Computed values

Calculations on LaNi5As2 [Immm] with r²SCAN yield a formation energy of -0.5 eV per atom.
Calculations on a random solid solution of (Al$_{0.875}$Co$_{0.125}$)$_{2}$O$_{3}$ [R-3c, No. 167] with r²SCAN yield a formation energy of -3.0 eV per atom.
Calculations on Zr4CoNi3Ge4 [I-42m] with r²SCAN (remark: doubtful: it includes the strain energy of another functional's geometry) yield a formation energy of -0.8 eV per atom.
With r²SCAN, we obtain for FeTlAl [I4mm] (remark: doubtful) a formation energy of 0.4 eV per atom.